NiBaS3 (P6_3/mmc, hexagonal)
functional: r²SCAN
lattice constant a: 6.608 Å
cell parameter along the c axis: 5.739 Å
volumetric mass density: 4.471 g/cm3
avg. NN distance rNN: 2.486 Å
mean separation ⟨d⟩ between barium and its 12 closest neighbors: 3.414 Å

Li8As2Se (Immm, orthorhombic)
functional: r²SCAN
arsenic 4s occupation number per atom: 1.7
occupied As 4s band center relative to the valence band maximum: -9.75 eV
arsenic 4p occupation number per atom: 5.0
occupied As 4p band center relative to the valence band maximum: -1.61 eV
selenium 4p occupation number per atom: 5.3
occupied Se 4p band center relative to the valence band maximum: -3.28 eV

MgScCa (P4/nmm, tetragonal)
functional: r²SCAN
volume scaling exponent of the magnetic moment: 0.28
bulk modulus under hydrostatic loading: 31.8 GPa

monazite-type calcium selenate, free holes
functional: r²SCAN+SOC
remark: The holes are so heavy that they may hop rather than move in bands, which the calculation assumes
600 K Seebeck coefficient when doped to 1e+18 carriers per cubic centimeter: 826 uV/K
600 K Seebeck coefficient when doped to 1e+19 carriers per cubic centimeter: 628 uV/K
600 K Seebeck coefficient when doped to 1e+20 carriers per cubic centimeter: 429 uV/K
600 K Seebeck coefficient when doped to 1e+21 carriers per cubic centimeter: 232 uV/K

NiCuBaF7 (C2, monoclinic)
functional: r²SCAN+U
elastic modulus c44: 46.4 GPa
elastic modulus c55: 34.2 GPa
elastic modulus c66: 29.9 GPa
elastic modulus c15: 0.7 GPa
elastic modulus c25: -1.1 GPa
elastic modulus c35: 4.5 GPa

InCa3P3 (Pnma, orthorhombic)
functional: HSE06+SOC
a-axis electrical conductivity per relaxation time σ/τ of the undoped material at 900 K: 0.00012 ×10¹⁸ per Ω m s
relaxation-time-normalized electrical conductivity of the undoped crystal parallel to the b axis at 900 K: 0.00042 ×10¹⁸ per Ω m s
relaxation-time-normalized electrical conductivity of the undoped crystal parallel to the c axis at 900 K: 6.7e-05 ×10¹⁸ per Ω m s

Zn2MgSrHF7 (Amm2, orthorhombic)
functional: DD-RSH-CAM
computed E_gap: 8.32 eV

YAu3 (Fm-3m)
functional: r²SCAN
unscreened Drude plasma energy: 6.44 eV
energy of the lowest plasmon mode: 2.93 eV
width of the transparency window above the plasmon: 0.00 eV
quasi-static Q_LSPR (−ε1/ε2) at 633 nm: 2.6
solar absorptance of an opaque sample: 24 %
T_vis of a 10 nm film: 52 %